[r2SCAN+DMFT at 600 K, paramagnetic] orthorhombic NbMoO4 (space group Cmmm, no. 65), double counting: following, kelvin: 600: largest persistent on-site moment along one axis in the paramagnetic DMFT solution = 2.64 μB
[DFT-r2SCAN] monoclinic Na2NpTiS4 (space group P2/m, no. 10): splitting between the top valence band and the next same-spin band = 0.11 eV
[DFT-r2SCAN] tetragonal La4PS3 (space group I4/mmm, no. 139): formation energy per atom = -2.3 eV per atom
[DFT-r2SCAN] tetragonal PdAg3 (space group I4/mmm, no. 139): magnetic moment per atom = 0.0 μ_B/atom
[DFT-r2SCAN] Mn2Co2NiIrAl2 (space group P-4m2): CIELAB lightness L* = 76, CIE 1976 a* coordinate = -2, b* coordinate in CIELAB colour space = 2, chroma in the CIE L*a*b* colour space = 3
[DFT-PBEsol] tetragonal Nb3C2 (space group P4/mbm, no. 127): frequency of the lowest Γ-point optical mode (negative values denote imaginary frequencies) = 128.0 1/cm
[DFT-r2SCAN] CaDyCuSe3 (space group Cmcm): hole mass parallel to the c-axis = 0.53 m_0, hole effective mass along a = 0.99 m_0, effective hole mass parallel to b = 2.1 m_0
[WC] InAu5Sb2 (space group P21/m), (100) surface, 9.7 Å film: density of states N(E) averaged over approximately E_F ± 0.2 eV = 0.404 states/eV per atom
[DFT-r2SCAN] hexagonal ScMgIn (space group P63/mmc, no. 194): average partial charge on scandium by Bader partitioning = 1.27 e, average partial charge on magnesium by Bader partitioning = 1.42 e, average partial charge on indium by Bader partitioning = -2.69 e
[DFT-HSE06] 9R-CsNiF3(10-11) slab, terminated by half a plane of CsF over Cs, from the bulk band edges: E_vac − E_VBM = 6.7 eV
[DFT-r2SCAN] cubic YTaFe4 (space group F-43m, no. 216): bulk modulus K = 131 GPa
[SevenNet-0 (machine-learned potential)] rhombohedral V3Nb3Pt2 (space group R32, no. 155): cell volume per atom = 16 Å³ per atom